Computed values

We ran the Bethe-Salpeter equation (on r2SCAN's bands) on RbYO₂ (space group P6₃/mmc) (gap: G0W0) and found that its S_1 exciton binding energy (BSE) is 0.665 eV, its energy of the first bright exciton relative to the lowest singlet exciton is 37 meV, its energy difference ΔE between the first non-dark singlet state and the lowest singlet state is 37 meV, its total oscillator strength density of the lowest-lying bright exciton is 1.13 per nm³, its oscillator strength f of the lowest-energy bright exciton, maximized over light polarization is 3.4 per nm³ and its exciton singlet–triplet splitting is 125.2 meV.

When anti-K2NiF4-type K₄OBr₂ is calculated with the Bethe-Salpeter equation (on r2SCAN's bands), the S_1 exciton binding energy (BSE) is 0.684 eV, the energy of the first bright exciton relative to the lowest singlet exciton is 414 meV, the total oscillator strength density of the lowest-lying bright exciton is 0.14 per nm³ and the exciton singlet–triplet splitting is 20.5 meV.

We ran the Bethe-Salpeter equation (on r2SCAN's bands) on Tl₂ReNCl₄ (space group P4mm) and found that its S_1 exciton binding energy (BSE) is 1.095 eV and its exciton singlet–triplet splitting is 389.8 meV.

When Na₃Li₂Ge₂S₅ (space group P-1) (gap: G0W0) is calculated with the Bethe-Salpeter equation (on r2SCAN's bands), the S_1 exciton binding energy (BSE) is 0.380 eV, the energy difference ΔE between the lowest bright exciton and the lowest singlet state is 0.000 meV and the energy difference ΔE between the first non-dark singlet state and the lowest singlet state is 0.000 meV.